## Au1 Hf1 Ni2 Zn3 Zr2 [No. 38]
r2SCAN results
unit cell volume (18 atoms): 292.0 Å³

## aluminum arsenide (AlAs)
PBEsol results
conventional cell volume (8 atoms): 183.2 Å³
volume per atom: 22.90 Å³

## Ce1 Sb2 Y1 [No. 166]
r2SCAN results
unit cell volume (hexagonal axes, 12 atoms): 383.9 Å³

## Ca1 La2 Mg1 [No. 225]
MS-PBEl results
conventional cell volume (16 atoms): 565.8 Å³
volume per atom: 35.36 Å³

## Pb7Bi3O2 [I4/mmm]
LDA results
cell volume: 641.3 Å³
number of formula units Z: 2

## Bi1 Cs1 F6 Hg1 [No. 149]
r2SCAN results
cell volume: 209.0 Å³
number of formula units Z: 1

## Co1 K1 O2 [No. 129]
r2SCAN results
cell volume V: 113.3 Å³
number of atoms in the cell: 8

## Co1 Fe2 Gd1 Ge2 [No. 191]
PBE+U results
cell volume (18 atoms): 273.4 Å³

## S3 Se3 Sn2 Ti1 [No. 146]
MACE-MPA-0+D3(BJ) (machine-learned potential) results
unit-cell volume (hexagonal axes, Z = 3): 600.9 Å³

## La3Zn2Ge4 [C2/m]
r2SCAN results
cell volume V: 411.7 Å³
number of atoms in the cell: 18

## Cu4 S4 Ti1 [No. 121]
HSE06 results
unit cell volume (18 atoms): 318.8 Å³

## In1 N2 Y1 [No. 156]
PBEsol results
volume of the unit cell (Z = 3): 197.4 Å³

## Ba1 Ca3 [No. 123]
r2SCAN results
unit cell volume (4 atoms): 193.8 Å³

## Zn6SeS2Te3 [P31m]
PET-MAD-S 1.6 (machine-learned potential) results
unit-cell volume: 294.0 Å³
number of atoms in the cell: 12

## Li2MnVF6 [R3]
r²SCAN+U results
conventional cell volume (hexagonal axes): 329.7 Å³
number of formula units Z: 3

## Cd1 O1 S1 Sr1 [No. 186]
r2SCAN results
unit-cell volume (8 atoms): 172.8 Å³

## As1 Au1 Ca1 [No. 63]
SevenNet-l3i5 (machine-learned potential) results
cell volume (12 atoms): 276.6 Å³
volume per atom: 23.05 Å³

## alpha-Ta2C [P-3m1]
revTPSS results
volume of the unit cell: 40.92 Å³
number of formula units Z: 1
volume per atom: 13.64 Å³

## actinium iodide (AcI3) [No. 176]
r²SCAN+rVV10 results
conventional cell volume: 334.5 Å³
number of atoms in the cell: 8
volume per atom: 41.81 Å³

## InAlAsSb [R3m]
PBE results
volume of the conventional unit cell (hexagonal axes): 358.1 Å³
number of atoms in the cell: 12

## Ba3 Li1 O21 Ta3 Ti5 [No. 36]
LDA results
cell volume (Z = 4): 1599 Å³

## rhombohedral rubidium germanium iodide
PBEsol results
unit cell volume (hexagonal axes, 15 atoms): 589.6 Å³

## C7H5P [Pc]
r²SCAN+D3(BJ) results
volume of the unit cell: 309.0 Å³
number of atoms in the cell: 26
volume per atom: 11.89 Å³

## In1 Sb1 Si1 Sn1 [No. 7]
r²SCAN+rVV10 results
unit cell volume (Z = 20): 2496 Å³

## Mo3 Ru5 [No. 123]
r2SCAN results
cell volume V: 118.0 Å³
number of formula units Z: 1

## Pt3 Te2 [No. 166]
r²SCAN+rVV10 results
cell volume (hexagonal axes): 327.6 Å³
number of formula units Z: 3
volume per atom: 21.84 Å³

## Ga1 In5 P3 Sb3 [No. 25]
SevenNet-l3i5 (machine-learned potential) results
unit-cell volume: 360.8 Å³
number of formula units Z: 1
volume per atom: 30.07 Å³

## SrErAu2Ga2 [P-3m1]
HSE06 results
cell volume: 137.6 Å³
number of atoms in the cell: 6

## Sb3 Sn1 [No. 25]
r²SCAN+rVV10 results
unit-cell volume: 117.5 Å³
number of atoms in the cell: 4

## Cu1 Rh2 W1 [No. 47]
PBEsol results
unit-cell volume (4 atoms): 54.09 Å³

## Ga1 N4 Sc1 Y2 [No. 160]
PET-OMAD-S (machine-learned potential) results
unit-cell volume (hexagonal axes): 293.7 Å³
number of atoms in the cell: 24

## MgIn2S4 [P4122]
r²SCAN+rVV10 results
cell volume (Z = 4): 616.8 Å³